Simulation summary

* CaYAu2Ga4 [Amm2, orthorhombic], (100) face, terminated by a half-occupied layer of CaAu over Ga: DFT (r2SCAN) directionally averaged tensile surface stress 1.1 N/m
* MnV(PO4)2(OH)2 [P-1, triclinic]: r2SCAN+U average spin moment per Mn atom including induced moments 3 Bohr magnetons, average spin moment per V atom including induced moments 1 Bohr magnetons